Compound, Symmetry, Case, experimental value, Theory, Remark, Result
La2 Mg1 Nb1 O6(11-20) surface, #148, t_film = 5.7 Å, -, r2SCAN+rVV10, -, calculated minimum direct band gap 0.230 eV
Au1 Cu3 Hf2, #99, -, -, DFT-r2SCAN, -, B_0 153 GPa
cubic LaAlO3(100) grown on orthorhombic AlGaN2(100) [wurtzite (11-20)], -, -, -, r2SCAN+rVV10, -, work of separation (WoS) 3.03 J/m2; shortest interatomic distance across the interface 1.84 Å; interface dipole -1.50 eV
Ag1 S2 Tm1, #109, -, -, DFT-r2SCAN, -, directionally averaged high-frequency permittivity 6.85
Al1 Ga2 Pt4 Sr1, #166, -, -, DFT-r2SCAN, -, average Bader volume per Sr atom 19.0 Å³; average Bader volume per Pt atom 23.7 Å³; average Bader volume per Ga atom 13.7 Å³; average Bader volume per Al atom 4.4 Å³
Al2 Ba1 Ir2, #129, -, -, DFT-r2SCAN, -, interband imaginary permittivity ε″ at 3 eV 15; interband imaginary permittivity ε″ at 5 eV 5.1
B2 Gd2 Ge1 O8, #60, -, -, DFT-r2SCAN, without LO-TO splitting, highest Γ-point phonon frequency 1146 cm⁻¹
Ge1 K1 Lu1 Se3, #11, -, -, r2SCAN+rVV10, -, ΔE_hull 22 meV/atom; atomization energy per atom 4.33 eV atom⁻¹; ρ 5.15 g/cm3
Au5 Ga1 Sn1, #123, -, -, DFT-r2SCAN, -, "ħω_p (intraband, unscreened) 7.15 eV; minimum principal-axis bare plasma energy ħω_p,min 6.90 eV; plasmonic FOM (−Re ε/Im ε) at 633 nm 1.8; percentage of solar radiation absorbed by an opaque slab 20 %; visible transmittance T_vis at a film thickness of 10 nm 31 %; hyperbolic window width 0.00 eV"
Se1 Sn3 Y5, #193, -, -, DFT-r2SCAN, -, E_form -1.2 eV atom⁻¹
F4 La1 Rb1, #62, -, -, DFT-r2SCAN, -, second-order elastic constant C44 19.7 GPa; second-order elastic constant C55 28.1 GPa; second-order elastic constant C66 28.8 GPa
Cd3 O5 Si1, #129, "interstitial H atom (H_i), growth conditions giving the lowest defect formation energy", -, r2SCAN with HSE06 band edges, -, formation energy E_f of the defect with charge +1 for a Fermi level at the top of the valence band -2.06 eV; formation energy E_f of the defect with charge 0 for a Fermi level at the top of the valence band 0.44 eV
Y4ZnGa3, P4/mmm, -, -, rSCAN, doubtful: it includes the strain energy of another functional's geometry, E_form -0.6 eV atom⁻¹
Cr1 Mn1 Pt6, #123, -, -, DFT-r2SCAN, -, calculated energy gap including spin-orbit interaction 0.00 eV
Ca1 O6 Ru1 Sr2, #14, -, -, DFT-HSE06, -, calculated E_g (direct) 1.25 eV
In2 S1 Te1(1 1 0) surface, #31, t_film = 9.4 Å, -, PET-MAD-S 1.6 (machine-learned potential), -, surface energy 0.3 J/m2
Ce1 La1 Lu1 N5 P1, #69, -, -, DFT-r2SCAN, -, elastic shear modulus 109 GPa; modulus of elasticity in tension 272 GPa
As1 Ba1 Mg1 P1 Sr1, #36, -, -, r2SCAN+rVV10, -, calculated VBM–CBM gap 1.3 eV
Al9 Pt2 Y3, #71, -, -, DFT-r2SCAN, -, atomic volume 19 Å³/atom
monoclinic LuNbO4(010)/tetragonal GeO2(100) interface, -, -, -, r2SCAN+rVV10 with HSE06 band edges, -, hole barrier from LuNbO4 into GeO2 0.858 eV; electron barrier from GeO2 into LuNbO4 2.31 eV
Al2 O8 Si2 Sr1, #165, -, "Al2 O8 Si2 Sr1 (phase not stated): refractive index 1.574 (at 589 nm, least principal value, synthetic fibres, feldspar structure uncertain)", DFT-r2SCAN, -, high-frequency relative permittivity 2.47; ionic permittivity 3.82; n 1.57; Δn 0.007; R (below E_g) 0.050; electronic polarizability 14.0 Å³ per formula unit
Ca2La2Rh, P4/mmm, -, -, DFT-r2SCAN, -, ρ × λ (worst axis) 25.7 ×10⁻¹⁶ Ω m²
Cd4 S1 Se3, #160, -, -, DFT-r2SCAN, -, atomic volume 28 Å³/atom
Bi4 Ca1 Mg5, #164, -, -, r2SCAN+rVV10 shifted to the HSE06 gap, -, calculated blueshift of the absorption onset from the bandgap 0.44 eV; lowest photon energy with direct absorption coefficient α_dir ≥ 10 μm⁻¹ 1.86 eV; direct absorption coefficient at 589 nm 18 per μm; ideal PCE at 0.5 μm absorber thickness (direct transitions only) 11.8 %